Simulation summary

Crystal	Symmetry	Case	Functional	Remark	Result
triclinic NaCo(CO3)(SO4)	P1	-	r2SCAN+U	-	C–O nearest-neighbor distance 1.22 Å; S–O nearest-neighbor distance 1.46 Å; Co–O nearest-neighbor distance 1.93 Å; Na–O nearest-neighbor distance 2.25 Å
rhombohedral Na$_3$PaPu$_3$Se$_8$	#166	-	r2SCAN+rVV10	-	depth of the other spin channel's band edge below the valence band maximum 1.86 eV; absolute difference between majority- and minority-spin CBM energies 1.01 eV
tetragonal MnCo$_2$Ga$_3$	#123	-2.4% isotropic strain within the (110) plane	r²SCAN	-	atomic volume 11.9 Å³/atom
amorphous Se-Ge-Te (37 at.% Ge and 14 at.% Te, balance Se)	-	-	r2SCAN+rVV10	a learned potential made the glass	harmonic heat capacity at 500 K 0.293 J/(g K); harmonic heat capacity at 600 K 0.295 J/(g K)
tetragonal ScIrFeB$_2$	#119	-	LDA	-	DOS within ~0.2 eV of E$_F$ 0.746 states/eV per atom; spin polarisation of the electronic states near the Fermi level -12.46 %; maximum atom-resolved spin moment 0.400 μ_B
PtAuIn2	P-3m1	-	r²SCAN	-	11 component of the elastic stiffness tensor in Voigt notation 115 GPa; 12 component of the elastic stiffness tensor in Voigt notation 99.3 GPa; 13 component of the elastic stiffness tensor in Voigt notation 70.2 GPa; 33 component of the elastic stiffness tensor in Voigt notation 246 GPa; 44 component of the elastic stiffness tensor in Voigt notation 33.6 GPa; 14 component of the elastic stiffness tensor in Voigt notation 4.2 GPa
orthorhombic Cs$_{10}$SbAsS$_8$Cl$_4$	#44	(101) face	r²SCAN	-	E$_{surf}$ 0.14 J/m2
tetragonal tristrontium aluminate	#139	-	r2SCAN+rVV10	-	G 78 GPa; E 196 GPa
monoclinic Li$_4$BiMnO$_6$	#5	-	r2SCAN+SOC	-	anisotropy constant K 0.026 MJ/m³; magnetocrystalline anisotropy (MCA) 0.019 meV per magnetic atom
Mg30CrVO32	P4/mmm	-	r2SCAN+U	-	magnetisation μ$_{0M}$ 0.019 T
orthorhombic ZrFeAl	#63	-	r²SCAN	-	compression modulus 116 GPa
orthorhombic PtPd$_3$	#65	-	LDA	-	atomic volume 14.3 Å³/atom
WS2	P63/mmc	Si migration by the interstitial mechanism, bulk 2H, charge +2	r²SCAN	r2SCAN's barrier changed by -0.11 eV from the smaller supercell to the larger, so it may not be converged in the cell's size	E$_m$ in the (0 0 1) plane 1.30 eV
monoclinic W$_2$SnS$_5$Te	#8	two-dimensional crystal, number of layers: 2	HSE06	doubtful	surface electron affinity (EA) 5.38 eV
Fm-3m MgO(100) on P-43n Ag3PO4(100)	-	-	r2SCAN+rVV10	-	interfacial work of separation 0.959 J/m2; closest atomic contact across the interface 2.11 Å; interface dipole potential -0.274 eV
hexagonal dirubidium disulfide	#189	As$_{S}$, 4h (1/3, 2/3, z) site with z = 0.18, growth conditions minimizing the defect formation energy	r2SCAN+rVV10 with HSE06 band edges	-	formation energy (E$_F$ = E$_g$/2) 2.24 eV
Ba4PbTeSe4	I4/m	on the lattice of Sr4PbTeSe4	r²SCAN	-	mean nearest-neighbor separation 3.120 Å; average Ba-site bond length (6 nearest neighbors) 3.186 Å
monoclinic Y$_6$PtP$_2$Se$_3$	#12	-	r²SCAN	-	CIE L* 53; CIE a* 4; CIELAB b* -7; chroma in the CIE L*a*b* colour space 8
Pnma NdRhO$_3$(001) grown on I$\bar{4}$2d ZnSnP$_2$(110)	-	-	r2SCAN+rVV10 with HSE06 band edges	4f levels left out	valence band step from ZnSnP$_2$ to NdRhO$_3$ -0.77 eV; conduction band step from ZnSnP$_2$ to NdRhO$_3$ -0.22 eV
tetragonal Li$_2$TlAsS$_4$	#121	+0.5% isotropic strain within the (100) plane	PBEsol	-	median of the energy distribution of optical transitions 4.900 eV; strain energy E$_s$ 0.096 meV atom⁻¹; ⟨σ$_∥$⟩ (tension positive) 0.217 GPa
rhombohedral Hf$_3$S$_2$SeTe$_3$	#146	-	HSE06+D3(BJ)	doubtful: the gap is so narrow that the bands may be crossed or inverted	calculated smallest valence-to-conduction band gap at the same k-point 1.156 eV
I4/mmm In(001)/I4/mmm Ca$_2$ZnN$_2$(001) interface	-	-	r2SCAN+rVV10 with HSE06 band edges	this method failed a lab check: a barrier's change between two metals on one substrate	n-SBH 0.525 eV; p-SBH 1.07 eV
monoclinic ordered Al$_{0.5}$In$_{0.5}$Se	#8	-	r²SCAN	-	maximum phonon frequency at Γ (simulation cell) 344.6 cm^-1
triclinic AuAsAt	#2	-	r2SCAN+rVV10	-	electron occupation of the 5d subshell per gold atom 9.5; mean energy of the filled gold 5d states measured from the valence band edge -4.52 eV; electron occupation of the 4s subshell per arsenic atom 1.8; mean energy of the filled arsenic 4s states measured from the valence band edge -10.75 eV; electron occupation of the 4p subshell per arsenic atom 3.3; mean energy of the filled arsenic 4p states measured from the valence band edge -3.60 eV
Ti2VC2	Cmcm	-	r²SCAN	-	atomic volume 10.7 Å³/atom
triclinic RbCoSeCl$_6$	#1	-	r2SCAN+U+rVV10 shifted to the HSE06 gap	-	calculated absorption threshold measured from the band-gap energy 0.12 eV; E$_{onset}$ (direct absorption, α = 10/μm) 1.74 eV; ideal solar cell efficiency for a 0.5 μm thick absorber with direct absorption only 18.3 %
Cu2GeF6	P42/mnm	-	r²SCAN	-	electron occupation of the 3d subshell per copper atom 9.9; barycentre of the filled part of the Cu 3d band referenced to the Fermi energy -0.48 eV; electron occupation of the 4s subshell per germanium atom 0.5; barycentre of the filled part of the Ge 4s band referenced to the Fermi energy -11.82 eV; electron occupation of the 4p subshell per germanium atom 0.7; barycentre of the filled part of the Ge 4p band referenced to the Fermi energy -9.05 eV
cubic FeIn$_3$O$_6$	#206	-	r2SCAN+U	-	G 69 GPa; E 183 GPa
Cu2O(SeO3)2	Pba2	-	r2SCAN+rVV10	-	atomic volume 12.2 Å³/atom
monoclinic Y$_2$HfO$_5$	#15	-	r²SCAN	-	energy above hull (E$_{hull}$) 65 meV atom⁻¹; cohesive energy 7.41 eV per atom; ρ$_{calc}$ 6.42 g/cm³; formation energy with SOC -3.808 eV per atom
orthorhombic strontium dihydroxide	#62	-	r2SCAN+rVV10	-	G 24 GPa; E 62 GPa
tetragonal Mg$_2$HgCdSe$_4$	#121	holes	r2SCAN+SOC	-	thermopower at 900 K for a doping level of 1e+18 cm⁻³ 720 uV/K; thermopower at 900 K for a doping level of 1e+19 cm⁻³ 522 uV/K; thermopower at 900 K for a doping level of 1e+20 cm⁻³ 328 uV/K; thermopower at 900 K for a doping level of 1e+21 cm⁻³ 156 uV/K